DFT results

compound; symmetry; functional; result
WTiC; P3m1; r2SCAN; "unit-cell volume 37.60 Å³; number of atoms in the cell 3"
defect chalcopyrite Al2ZnSe4; -; r2SCAN; unit-cell volume (14 atoms) 338.1 Å³
NiCa2Se; Cmcm; r2SCAN; "unit-cell volume 396.8 Å³; number of atoms in the cell 16"
ThCuTlTeSe2; Cmcm; r2SCAN+rVV10; unit-cell volume (24 atoms) 705.8 Å³
TlRb4H5; R-3m; r2SCAN; "unit-cell volume (hexagonal axes) 756.5 Å³; number of atoms in the cell 30"
ZrVTi2Ge2Si6; C2; r2SCAN; "unit-cell volume (Z = 2) 352.7 Å³; volume per atom 14.70 Å³"
ScPt2KS6; P-31m; r2SCAN+rVV10; unit-cell volume (10 atoms) 243.4 Å³
ZnK2Te2; Ibam; r2SCAN; "unit-cell volume 713.8 Å³; number of atoms in the cell 20"